Computed values

Formula, Space group, Method, Result
AlPO₄, I4̄, MACE-MPA-0 (machine-learned potential), unit-cell volume 196.6 Å³; number of formula units Z 2; volume per atom 16.38 Å³
Al₂CaF₈, P2₁/m, DFT-PBEsol, unit cell volume (Z = 4) 500.7 Å³
cristobalite-type BAsO₄, -, r2SCAN+rVV10, unit cell volume 134.0 Å³; number of formula units Z 2
Ta4CrC4, I4/m, DFT-PBEsol, cell volume V 205.2 Å³; number of atoms in the cell 18
C₈H₈FNO, Cc, r2SCAN+rVV10, unit cell volume (Z = 4) 715.9 Å³
SmNdBr₃, C2/m, r2SCAN+rVV10, cell volume 627.4 Å³; number of atoms in the cell 20
rock-salt HgSe, Fm-3m, optB88-vdW, volume of the conventional unit cell 194.7 Å³; number of formula units Z 4
La₂Cs₂SSe₃, P3m1, PBEsol+D3(BJ), conventional cell volume (8 atoms) 261.2 Å³